formula  theory  remark  result
an amorphous solid of 3.9% Ag, 33.6% Sb, 62.5% Te by atoms  r²SCAN+rVV10  a learned potential made the glass  harmonic phonon specific heat at 500 K 0.198 kJ/(kg K); harmonic phonon specific heat at 600 K 0.199 kJ/(kg K)
amorphous Al2O3–SiO2–BaO–SrO (50.4 mol% Al2O3, 24.1 mol% SiO2, 18 mol% BaO, 7.5 mol% SrO)  r²SCAN+rVV10  a learned potential made the glass  harmonic phonon specific heat at 500 K 0.773 kJ/(kg K); harmonic phonon specific heat at 600 K 0.813 kJ/(kg K)
amorphous SiO2–Al2O3–P2O5 (81 mol% SiO2, 10.7 mol% Al2O3, 8.3 mol% P2O5)  r²SCAN+rVV10  a learned potential made the glass  harmonic phonon specific heat at 500 K 0.971 kJ/(kg K); harmonic phonon specific heat at 600 K 1.04 kJ/(kg K)
amorphous Ta53La21Si18Ti8 oxide  r²SCAN+rVV10  a learned potential made the glass  harmonic phonon specific heat at 100 K 0.148 kJ/(kg K); harmonic phonon specific heat at 150 K 0.215 kJ/(kg K); harmonic phonon specific heat at 200 K 0.267 kJ/(kg K); harmonic phonon specific heat at 250 K 0.307 kJ/(kg K); harmonic phonon specific heat at 300 K 0.337 kJ/(kg K); harmonic phonon specific heat at 400 K 0.379 kJ/(kg K)